crystal	space group	theory	remark	total magnetic moment [μB/formula unit]
stannite-type CuMn2InSe4	I-42m	LDA	-	0.00
Ti5O	C2/m	r²SCAN	-	0.00
Bi$_6$WO$_{12}$	R-3, #148	r²SCAN	-	0.00
CaFeO(BO$_3$)	Ama2, #40	r²SCAN	-	0.00
In$_4$SnS$_4$	Pa-3, #205	r²SCAN	-	0.00
TiRh11	P-3m1	r²SCAN	-	0.00
Sc$_3$Fe$_2$Si$_3$	Cmcm, #63	r²SCAN	-	0.00
LiAgMgGeTe$_4$	I-4, #82	r²SCAN	-	0.00
InAl3Bi4	P-43m	r²SCAN+rVV10	-	0.00
ZnCr$_2$F$_{12}$	P-1, #2	r²SCAN+U+rVV10	-	2.00
AuSO$_4$ (gold(II) sulfate)	Pbca, #61	r²SCAN+rVV10	-	0.00
ZrVBr6	P-31m	revTPSS	-	0.00
PdFe$_2$	C2/m, #12	GGA-PBE	not the ground state	0.00
GeS$_4$	C2, #5	r²SCAN+rVV10	-	0.00
Li$_5$GaPb	R3m, #160	r²SCAN	-	0.00
AgInP$_2$O$_7$ (silver indium diphosphate)	P2$_1$/c, #14	r²SCAN	-	0.00
BaTcSiO$_5$	Pnnm, #58	r²SCAN	-	0.00
CrNiN$_2$	I-42d, #122	GGA-PBEsol	doubtful	0.06
Ni4Ir3Zn	C2/m	r²SCAN	-	3.37
TiTa$_2$W$_3$Ru$_3$Sn	P4/nmm, #129	r²SCAN	-	0.00
Zr4Co3Rh3Ni6	Fmmm	r²SCAN	another spin order may be lower	4.42
Hf3Co6Si2	Im-3m	r²SCAN	-	4.35
filled skutterudite LaFe$_4$Sb$_{12}$	-	optB86b-vdW	-	0.94
NaLi$_2$CuMoSe$_4$	P-42m, #111	HSE	not the ground state	2.00